[r2SCAN+rVV10] C16H13ClN2O3 [Cc]: distance to the convex hull = 273 meV atom⁻¹, atomisation energy per atom = 5.11 eV/atom, mass density = 1.54 g/cm^3
[r2SCAN+U] Li4Ni3Fe3Sn2O16 [Cm]: distance to the convex hull = 50 meV atom⁻¹, mass density = 5.08 g/cm^3, formation enthalpy with spin-orbit coupling = -1.611 eV/atom
[r2SCAN+U] LiMn2O2(PO4)2 [P1]: distance to the convex hull = 67 meV atom⁻¹, mass density = 3.55 g/cm^3
[r2SCAN+rVV10] rubidium silver tin bromide Rb2AgSnBr5 [Cmc2_1]: distance to the convex hull = 25 meV atom⁻¹, atomisation energy per atom = 3.01 eV/atom, mass density = 4.47 g/cm^3, formation enthalpy with spin-orbit coupling = -1.263 eV/atom
[r2SCAN+rVV10] NaBaPS4 [P21/m]: distance to the convex hull = 30 meV atom⁻¹, atomisation energy per atom = 4.06 eV/atom, mass density = 2.88 g/cm^3
[r2SCAN+rVV10] RaSrTe2 [R-3m]: distance to the convex hull = 16 meV atom⁻¹, atomisation energy per atom = 4.16 eV/atom, mass density = 5.65 g/cm^3, formation enthalpy with spin-orbit coupling = -1.995 eV/atom
[r2SCAN] 12H-Na2Ba6Ru2V2O17: distance to the convex hull = 0.0 meV atom⁻¹, atomisation energy per atom = 5.52 eV/atom, mass density = 5.46 g/cm^3
[r2SCAN+U] lithium plutonium vanadium fluoride LiPuVF6 [P-31c]: distance to the convex hull = 68 meV atom⁻¹, mass density = 5.70 g/cm^3